Computed values

| compound | symmetry | method | result |
|---|---|---|---|
| Mg3BN3 | P63/mmc | PBE0 | unit cell volume 173.2 Å³; number of formula units Z 2; volume per atom 12.37 Å³ |
| Cd2GeSiAs4 | I-42m, #121 | MACE-MPA-0 (machine-learned potential) | unit cell volume 412.8 Å³; number of atoms in the cell 16 |
| KBeSb | P-6m2, #187 | AM05 | unit cell volume 82.65 Å³; number of formula units Z 1 |
| Sc6S2Se2Te5 | C2/m, #12 | PET-OMAD-S+D3(BJ) (machine-learned potential) | unit cell volume 728.8 Å³; number of atoms in the cell 30 |